BaSrZnSeO₆ in F4̄3m, No. 216 | GGA-PBEsol | unit cell volume (40 atoms): 480.9 Å³